DFT results

r2SCAN gives La₂AcGaN₄ (Cmcm, #63) a La-site V_zz of 1.79 ×10²¹ V/m², an EFG asymmetry parameter η at the La site of 0.66, a La quadrupolar coupling constant C_Q (absolute value) of 8.91 MHz, a maximum lanthanum nuclear quadrupole resonance (NQR) frequency of 1.82 MHz, a Ga-site V_zz of -8.74 ×10²¹ V/m² and an EFG asymmetry parameter η at the Ga site of 0.66.

r2SCAN predicts that Sr₃Ca₂Zn₂ (C2/m, #12) has a Ca-site V_zz of 1.01 ×10²¹ V/m², an EFG asymmetry parameter η at the Ca site of 0.25, a Ca quadrupolar coupling constant C_Q (absolute value) of 0.997 MHz, a maximum calcium nuclear quadrupole resonance (NQR) frequency of 0.212 MHz, a Zn-site V_zz of -2.49 ×10²¹ V/m² and an EFG asymmetry parameter η at the Zn site of 0.41.

r2SCAN predicts that 6H-perovskite Ba₃ZnIr₂O₉ has a Zn-site V_zz of 0.65 ×10²¹ V/m², an EFG asymmetry parameter η at the Zn site of 0.36, a Zn quadrupolar coupling constant C_Q (absolute value) of 1.90 MHz and a maximum zinc nuclear quadrupole resonance (NQR) frequency of 0.557 MHz.

r²SCAN+rVV10 predicts that Cs₂KLuCl₆ (Fm3̄m, #225) has a Cs-site V_zz of 0.00 ×10²¹ V/m², a K-site V_zz of 0.00 ×10²¹ V/m², a Lu-site V_zz of 0.00 ×10²¹ V/m², a Cl-site V_zz of 2.92 ×10²¹ V/m², an EFG asymmetry parameter η at the Cl site of 0.00 and a Cl quadrupolar coupling constant C_Q (absolute value) of 5.76 MHz.

r2SCAN predicts that Ba₄RhPd (P2₁/c, #14) has a Rh-site V_zz of -1.75 ×10²¹ V/m², an EFG asymmetry parameter η at the Rh site of 0.93, a Pd-site V_zz of -3.62 ×10²¹ V/m², an EFG asymmetry parameter η at the Pd site of 0.66, a Pd quadrupolar coupling constant C_Q (absolute value) of 57.8 MHz and a maximum palladium nuclear quadrupole resonance (NQR) frequency of 16.2 MHz.

r2SCAN gives CeThS₄ (P4/mmm, #123) a S-site V_zz of -1.44 ×10²¹ V/m², an EFG asymmetry parameter η at the S site of 0.88, a S quadrupolar coupling constant C_Q (absolute value) of 2.41 MHz and a maximum sulfur nuclear quadrupole resonance (NQR) frequency of 1.35 MHz.

r²SCAN+rVV10 gives C12H6KN4O2S (P21/m) a K-site V_zz of -1.95 ×10²¹ V/m², an EFG asymmetry parameter η at the K site of 0.03, a K quadrupolar coupling constant C_Q (absolute value) of 2.84 MHz, a maximum potassium nuclear quadrupole resonance (NQR) frequency of 1.42 MHz, an O-site V_zz of 12.2 ×10²¹ V/m² and an EFG asymmetry parameter η at the O site of 0.07.

r²SCAN+rVV10 gives Fr3YS3 (C2/m) an Y-site V_zz of 7.91 ×10²¹ V/m² and an EFG asymmetry parameter η at the Y site of 0.38.

r²SCAN+rVV10 predicts that Cs₂K₃CuSb₂ (R3̄m, #166) has a Cs-site V_zz of 6.43 ×10²¹ V/m², an EFG asymmetry parameter η at the Cs site of 0.00, a Cs quadrupolar coupling constant C_Q (absolute value) of 0.533 MHz, a maximum cesium nuclear quadrupole resonance (NQR) frequency of 0.114 MHz, a Cu-site V_zz of -9.41 ×10²¹ V/m² and an EFG asymmetry parameter η at the Cu site of 0.00.

r²SCAN+U gives BiCuTeO₆ (P2/c, #13) a Cu-site V_zz of -14.9 ×10²¹ V/m², an EFG asymmetry parameter η at the Cu site of 0.44, a Cu quadrupolar coupling constant C_Q (absolute value) of 79.3 MHz and a maximum copper nuclear quadrupole resonance (NQR) frequency of 40.9 MHz.

r²SCAN+rVV10 gives K₃TlTe₂ (Ibam, #72) a Tl-site V_zz of -6.27 ×10²¹ V/m², an EFG asymmetry parameter η at the Tl site of 0.38, a Te-site V_zz of 10.3 ×10²¹ V/m² and an EFG asymmetry parameter η at the Te site of 0.79.

r2SCAN gives CuAl (Pmmn, #59) a Cu-site V_zz of -0.44 ×10²¹ V/m², an EFG asymmetry parameter η at the Cu site of 0.26, a Cu quadrupolar coupling constant C_Q (absolute value) of 2.34 MHz, a maximum copper nuclear quadrupole resonance (NQR) frequency of 1.18 MHz, an Al-site V_zz of -1.10 ×10²¹ V/m² and an EFG asymmetry parameter η at the Al site of 0.53.

r²SCAN+U predicts that CsBiCuF6 (P1) has a Cs-site V_zz of 5.05 ×10²¹ V/m², an EFG asymmetry parameter η at the Cs site of 0.87, a Cs quadrupolar coupling constant C_Q (absolute value) of 0.419 MHz, a maximum cesium nuclear quadrupole resonance (NQR) frequency of 0.083 MHz, a Bi-site V_zz of -22.8 ×10²¹ V/m² and an EFG asymmetry parameter η at the Bi site of 0.23.

r2SCAN gives RuMo₂S₄ (P1̄, #2) a Ru-site V_zz of -3.33 ×10²¹ V/m², an EFG asymmetry parameter η at the Ru site of 0.90, a Ru quadrupolar coupling constant C_Q (absolute value) of 37.1 MHz and a maximum ruthenium nuclear quadrupole resonance (NQR) frequency of 9.97 MHz.

r²SCAN+rVV10 gives chalcopyrite InAlAs2 (I-42d) an In-site V_zz of 1.59 ×10²¹ V/m², an EFG asymmetry parameter η at the In site of 0.00, an In quadrupolar coupling constant C_Q (absolute value) of 29.7 MHz, a maximum indium nuclear quadrupole resonance (NQR) frequency of 4.94 MHz, an Al-site V_zz of -0.28 ×10²¹ V/m² and an EFG asymmetry parameter η at the Al site of 0.00.

r2SCAN predicts that BaMgAlGe2 (I-4m2) has a Ba-site V_zz of 4.73 ×10²¹ V/m², an EFG asymmetry parameter η at the Ba site of 0.00, a Ba quadrupolar coupling constant C_Q (absolute value) of 27.0 MHz, a maximum barium nuclear quadrupole resonance (NQR) frequency of 13.5 MHz, a Mg-site V_zz of -0.07 ×10²¹ V/m² and an EFG asymmetry parameter η at the Mg site of 0.00.

r2SCAN gives YAgAl₃ (I4̄m2, #119) an Y-site V_zz of 4.07 ×10²¹ V/m², an EFG asymmetry parameter η at the Y site of 0.00, an Ag-site V_zz of -3.92 ×10²¹ V/m² and an EFG asymmetry parameter η at the Ag site of 0.00.

r2SCAN gives LaCr₄N₄ (I4/m, #87) a La-site V_zz of 6.81 ×10²¹ V/m², an EFG asymmetry parameter η at the La site of 0.00, a La quadrupolar coupling constant C_Q (absolute value) of 33.9 MHz, a maximum lanthanum nuclear quadrupole resonance (NQR) frequency of 7.27 MHz, a Cr-site V_zz of -3.12 ×10²¹ V/m² and an EFG asymmetry parameter η at the Cr site of 0.20.

r2SCAN predicts that Ca₂ZrO₄ (Pbam, #55) has a Ca-site V_zz of -2.70 ×10²¹ V/m², an EFG asymmetry parameter η at the Ca site of 0.74, a Ca quadrupolar coupling constant C_Q (absolute value) of 2.66 MHz, a maximum calcium nuclear quadrupole resonance (NQR) frequency of 0.537 MHz, a Zr-site V_zz of 10.8 ×10²¹ V/m² and an EFG asymmetry parameter η at the Zr site of 0.78.

r2SCAN gives Ca₂Ir₃PdSi₄ (P4̄m2, #115) a Ca-site V_zz of 1.74 ×10²¹ V/m², an EFG asymmetry parameter η at the Ca site of 0.24, a Ca quadrupolar coupling constant C_Q (absolute value) of 1.72 MHz, a maximum calcium nuclear quadrupole resonance (NQR) frequency of 0.365 MHz, a Pd-site V_zz of 6.55 ×10²¹ V/m² and an EFG asymmetry parameter η at the Pd site of 0.00.

r2SCAN gives YNi3Ga2 (Cmmm) an Y-site V_zz of 8.54 ×10²¹ V/m², an EFG asymmetry parameter η at the Y site of 0.14, a Ga-site V_zz of 6.72 ×10²¹ V/m², an EFG asymmetry parameter η at the Ga site of 0.40, a Ga quadrupolar coupling constant C_Q (absolute value) of 27.8 MHz and a maximum gallium nuclear quadrupole resonance (NQR) frequency of 14.3 MHz.

r2SCAN predicts that Rb (I4/mmm, #139) has a Rb-site V_zz of 0.00 ×10²¹ V/m².

r²SCAN+rVV10 gives Gd₂H₂I₃Br (P3m1, #156) a Br-site V_zz of 2.02 ×10²¹ V/m², an EFG asymmetry parameter η at the Br site of 0.01, a Br quadrupolar coupling constant C_Q (absolute value) of 15.1 MHz and a maximum bromine nuclear quadrupole resonance (NQR) frequency of 7.55 MHz.

r2SCAN gives UO₂(SeO₄) (P2₁/c, #14) a U-site V_zz of 83.4 ×10²¹ V/m², an EFG asymmetry parameter η at the U site of 0.18, a Se-site V_zz of -1.44 ×10²¹ V/m² and an EFG asymmetry parameter η at the Se site of 0.78.